(010) La2Ni2In surface [Pbam, #55], La-terminated, with Ni beneath by DFT (r2SCAN) → outer atoms move out from slab middle (La) -0.03 Å
(010) Cr3GeC surface [Cmcm, #63], Ge-terminated, with 2 Cr beneath by DFT (r2SCAN) → outer atoms move out from slab middle (Ge) -0.20 Å
(10-11) NaGdSe2 surface [R-3m, #166], terminated by half a plane of Na, with Se beneath by r2SCAN+rVV10 → outer atoms move out from slab middle (Na) -0.27 Å
(001) SrSi(AsO4)2 surface [C2/m, #12], terminated by half a plane of Sr, with O beneath by DFT (r2SCAN) → outer atoms move out from slab middle (Sr) -0.39 Å
fcc La [Fm-3m], (100) surface, ending in La over La by DFT (r2SCAN) → outer atoms move out from slab middle (La) -0.28 Å
(110) Sr2SnS4 surface [Ama2, #40], S-terminated, with 3 S beneath by r2SCAN+rVV10 → outer atoms move out from slab middle (S) -0.13 Å
(010) ScCoGa2 surface [Cmcm, #63], Sc-terminated, with 2 Ga beneath by DFT (r2SCAN) → outer atoms move out from slab middle (Sc) -0.31 Å
OsAl [Pm-3m], (111) surface, ending in half a plane of Os over Al by DFT (r2SCAN) → outer atoms move out from slab middle (Os) -0.54 Å